DFT results

wurtzite copper(I) chloride by DFT (PBE) -> unit cell volume (Z = 2) 79.82 Å³